First-principles data

C9H17CoN6 in P-1 / r2SCAN+rVV10 / nearest-neighbour bond length d(N–H): 1.02 angstrom / nearest-neighbour bond length d(C–H): 1.09 angstrom / nearest-neighbour bond length d(C–N): 1.16 angstrom / nearest-neighbour bond length d(Co–C): 1.85 angstrom
VSn2 in P6422 / DFT-r2SCAN / lattice parameter a: 5.262 angstrom / lattice constant c: 7.402 angstrom / volumetric mass density: 8.092 g/cm3 / avg. NN distance rNN: 2.891 angstrom / closest interatomic contact involving tin: 2.891 angstrom
Ag8F6Te in R-3 / DFT-PBEsol / volume per atom: 15.4 A^3/atom
melt-quenched amorphous Sb-Se-Ge-Ga (30 at.% Se, 25 at.% Ge and 13 at.% Ga, balance Sb) / r2SCAN+rVV10 (remark: a learned potential made the glass; this method failed its lab check; its conductivities tend to be low) / κAF(100 K): 0.168 W/(m K) / κAF(150 K): 0.178 W/(m K) / κAF(200 K): 0.182 W/(m K) / κAF(250 K): 0.184 W/(m K) / κAF(400 K): 0.187 W/(m K) / κAF(500 K): 0.187 W/(m K)
Mn3Pd7 in Cmmm, (511) slab / DFT-r2SCAN / surface energy per unit area: 1.52 J m⁻²
Co5MgO28P8 in P-1 / r2SCAN+U shifted to the HSE06 gap / refractive index (589 nm, 38° from c): 1.44 / real part of the refractive index at 589 nm with the electric field 23° off the b axis: 1.92 / refractive index for 589 nm light polarised at an angle of 24° to the a-axis: 2.01
Br2PdSe6 in P-1, conduction-band electrons / r2SCAN+SOC (remark: The undoped crystal's own electrons and holes change the coefficient by 10 μV/K or more up to 10¹⁹ per cm³ at 900 K, and the second set's often at heavier doping and lower temperature too. Those values hang on the gap, and on giving electrons and holes the same relaxation time. r2SCAN usually makes a gap too narrow. HSE06 gives these bands a gap of 1.60 eV) / highest power factor normalised by the relaxation time at 300 K: 24 ×10¹⁰ W/(m K² s) / highest power factor normalised by the relaxation time at 600 K: 41 ×10¹⁰ W/(m K² s) / highest power factor normalised by the relaxation time at 900 K: 44 ×10¹⁰ W/(m K² s)
Ga6Mg2Sr in Immm / DFT-r2SCAN / volume per atom: 20.9 A^3/atom
C8H6CdCl2N4 in Cmcm / r2SCAN and r2SCAN+rVV10 (remark: has imaginary modes) / frequency of the highest polar LO mode: 3231 1/cm
Hg3S2Se in C2/c, on the lattice of Pb3S2Se / PET-OMat-S (machine-learned potential) / lowest Γ-point phonon frequency excluding acoustic modes (imaginary reported as negative): -32.61 1/cm
Ca2LaRu in Cmcm / r2SCAN+rVV10 / exfoliation energy (E_exf): 64.9 meV/Å^2 / E_exfol/atom: 313 meV/atom / N(EF) of the monolayer: 0.76 per eV per atom / Φ_monolayer: 2.97 eV / net magnetisation M of the isolated layer: 0.54 μB per formula unit
NiRu4Ti5 in P4/mmm / DFT-r2SCAN / Fermi-level DOS projected onto Ti 3d orbitals (per eV per Ti atom): 0.42 / Fermi-level DOS projected onto Ni 3d orbitals (per eV per Ni atom): 0.29 / Fermi-level DOS projected onto Ru 4d orbitals (per eV per Ru atom): 0.12
AgMg2Ni in Fm-3m, (110) slab, d_slab = 4.5 Å / DFT (LDA) (remark: doubtful: it includes the strain energy of another functional's geometry) / surface energy per unit area: 1.12 J m⁻²
FeNb4Ru5 in C2/m / r2SCAN+SOC / spin-only saturation magnetization μ₀M_s: 0.15 T
Cu6Sc5Y in Immm / DFT-r2SCAN / L* value: 70 / a* (CIELAB colour): 2 / CIELAB b*: 14 / CIELAB chroma C*: 14
X1 phase YSO, (10-1) slab, O termination above 2 O / DFT-r2SCAN / perpendicular relaxation of the outermost oxygen atoms away from the slab's central plane: -0.05 angstrom